Q: What does PBEsol+DMFT give for B6 Mo1 Zr2 (#191)?
A: The Sommerfeld coefficient γ is 12.348 mJ/(mol K²).

Q: What does PBEsol+DMFT give for C6 Ti5 V1 (#12)?
A: The Sommerfeld coefficient γ is 7.78 mJ/(mol K²).

Task: estimate the r²SCAN+rVV10 result for a-Si$_{0.41}$Ca$_{0.25}$B$_{0.19}$Al$_{0.15}$O$_{1.58}$ (remark: a learned potential made the glass).
Answer: phonon entropy S$_{ph}$ (T = 300 K) 1.88 k_B per atom and zero-point vibrational energy (ZPVE) 97.7 meV per atom

Task: estimate the GGA-PBEsol result for L12 TiAl3 (Pm-3m).
Answer: directionally averaged linear coefficient of thermal expansion (CTE) at room temperature 11.61 10⁻⁶/K, mean Gruneisen parameter ⟨γ⟩ (300 K) 1.617, constant-pressure heat capacity (Cp) at room temperature 90.92 J/(mol K) and entropy at 298.15 K 91.36 J/(mol K)
As measured, TiAl3 (I4/mmm) has a linear thermal expansion coefficient of 13.5 10⁻⁶/K. As measured, TiAl3 (I4/mmm) has a heat capacity of 98.38 J/(mol K) (298 K) and a standard entropy of 94.56 J/(mol K) (298 K).

Q: What does r²SCAN+rVV10 give for Ba4 Bi5 Pd2 (#10)?
A: The E$_{hull}$ is 87 meV per atom, the atomisation energy per atom is 3.61 eV/atom, the density of states at the Fermi level is 0.42 per eV per atom, the Sommerfeld parameter γ from the bare DOS at E$_F$ is 10.8 mJ/(mol K²), the crystallographic density D$_x$ is 7.92 g/cm³ and the E$_{form}$ (SOC) is -0.837 eV/atom.

Task: estimate the r²SCAN result for Cu$_2$Al$_3$ with 4/8 substitution of Cu atoms by Ni.
Answer: relative formation volume 0.342 %, enthalpy of formation from the elements -0.458 eV/atom and decomposition energy (compound minus competing phases) -0.038 eV/atom

Task: estimate the r²SCAN+U result for Ca1 Fe1 Ni2 O12 P3 (#74).
Answer: heat capacity at 50 K and constant volume 36 J/(mol K), heat capacity at 100 K and constant volume 122 J/(mol K), heat capacity at 200 K and constant volume 243 J/(mol K), heat capacity at 298 K and constant volume 315 J/(mol K), heat capacity at 600 K and constant volume 414 J/(mol K) and heat capacity at 1000 K and constant volume 448 J/(mol K)

Q: What does PBEsol+DMFT give for Hf2Nb2CN3 (Pmmm)?
A: The Sommerfeld coefficient γ is 7.840 mJ/(mol K²).